Simulation summary

Compound  Space group  Case  Method  Calculated energy band gap [eV]
SrCdBiF  P4/nmm, no. 129  +2% [110] uniaxial strain  HSE  0.86